Computed values

Within PET-MAD-S 1.6 (machine-learned potential), Ag2HgSiSe2Te2 in Fmm2 is found to have a cell volume (Z = 4) of 922.6 Å³ and a volume per atom of 28.83 Å³.